* AlNdGe (No. 109): MS2 conventional cell volume (Z = 4) 259.2 Å³
* Au$_{3}$Y$_{4}$Sb (No. 139): PBEsol unit cell volume 372.0 Å³, number of atoms in the cell 16, volume per atom 23.25 Å³
* Mo$_{4}$Li$_{2}$O$_{13}$ (No. 5): PBE conventional cell volume (38 atoms) 1249 Å³
* TiGeO4 (Cmmm): r2SCAN+rVV10 cell volume V 117.9 Å³, number of formula units Z 2, volume per atom 9.822 Å³